First-principles data

When the I4_1/amd Sn(110)/Fm-3m NaBr(100) interface is calculated with r2SCAN+rVV10 with HSE06 band edges (remark: this method failed a lab check: a barrier's change between two metals on one substrate), the electron barrier is 2.83 eV and the hole barrier is 2.51 eV.
We ran PET-OMat-S (machine-learned potential) on Al2Ga3N4P in Cm (+2% biaxial strain in the (010) plane, other dimensions held) and found that its lowest optical phonon at the zone centre (negative if imaginary) is 109.9 cm⁻¹.
When Ti4Nb2C3As3 in C2/c is calculated with r2SCAN, the resistivity times mean free path along worst axis is 32.3 ×10⁻¹⁶ Ω m².
We ran diffusion Monte Carlo on cohesion (with LDA's fixed nodes, against r2SCAN) on Al2CaC2 in P-3m1 and found that its correction by diffusion Monte Carlo to the cohesive energy is -0.07 eV per atom.
We ran r2SCAN-L on Co4PtSc in F-43m (remark: doubtful: it includes the strain energy of another functional's geometry) and found that its energy of formation is -0.31 eV per atom.
When a (111)-oriented Na2RbP surface in Fm-3m is calculated with r2SCAN+rVV10, the surface ionization energy is 1.78 eV.
We ran r2SCAN+rVV10 with HSE06 band edges on a film of P2_1/c As2Se3(010) on Ama2 Sr2SnS4(100) and found that its valence offset (film less substrate) is 0.311 eV and its conduction offset (film less substrate) is -1.31 eV.
We ran r2SCAN on Gd5O10Te2Cl3 in C2/m and found that its electron mass (along b) is 0.62 m_e and its electron mass (at 4° from c) is 5.1 m_e.
We ran r2SCANh on Ga5Zn2LiP8H4 in I-4m2 and found that its volume is 17.1 Å³ per atom.
When interstitial B in amorphous Al40O60 (mean over sites) is calculated with HSE06 (remark: this method failed its lab check; a learned potential made the glass), the transition level above valence band (+3/+2) is 4.32 eV, the transition level below conduction band (+3/+2) is 1.14 eV, the transition level above valence band (+2/+1) is 2.62 eV, the transition level below conduction band (+2/+1) is 2.84 eV, the transition level above valence band (+3/+1) is 3.47 eV and the transition level below conduction band (+3/+1) is 1.99 eV.
When Cs2TlInCl6 in Fm-3m is calculated with r2SCAN+rVV10, the electrons per atom (filled shells, Cs 5p) is 6.0, the band centre from the valence band top (filled shells, Cs 5p) is -7.31 eV, the electrons per atom (filled shells, Tl 6s) is 1.9, the band centre from the valence band top (filled shells, Tl 6s) is -3.08 eV, the electrons per atom (filled shells, Tl 6p) is 0.9 and the electrons per atom (filled shells, In 5s) is 0.8.
When AlNi2Sc2 in Immm is calculated with r2SCAN (remark: metallic, and in good metals electrons carry most of the heat), the bulk over shear modulus is 2.65, the longitudinal sound speed is 6.01 km/s, the transverse sound speed is 3.01 km/s, the mean sound speed is 3.38 km/s, the Debye temperature is 399 K and the minimum lattice thermal conductivity is 1.1 W/(m K).
We ran r2SCAN + SOC on GdLiTe2 in R-3m and found that its orbital moments (spins along a, Gd) is 0.020 μB.
We ran r2SCAN+rVV10 and r2SCAN on Ga2SrTe4 in I422 and found that its largest longitudinal e is 0.00 C/m², its largest longitudinal d is 0.0 pC/N, its largest shear d is 4.4 pC/N, its size of hydrostatic d is 0.0 pC/N, its largest longitudinal g is 0.0 mV m/N and its largest thickness coupling k2 is 0.0 %.
We ran HSE06 on the Sr 3d5/2 core level of Ba2SrWO6 in R-3 and found that its binding energy from the valence band top is 128.63 eV.
In the lab, Y2O3 (Ia-3) shows a shear modulus of 65 GPa and a Young's modulus of 173 GPa (polycrystal, 293 K). We ran r2SCAN on C-type yttrium sesquioxide and found that its shear modulus is 66 GPa and its Young's modulus is 173 GPa.